Computed values

compound  space group  method  result
ZrSnCl₈  P2  PET-OMAD-S+D3(BJ) (machine-learned potential)  cell volume V (10 atoms) 254.9 Å³
Ba₂HfZrSn₄O₁₄  C2  r2SCAN  cell volume V 701.0 Å³; number of formula units Z 2
Ca3CdF8  Pm-3m  PET-OMAD-S (machine-learned potential)  cell volume V (Z = 1) 158.6 Å³
La₂GeMoO₈  I4̄  r2SCAN  cell volume V 327.7 Å³; number of formula units Z 2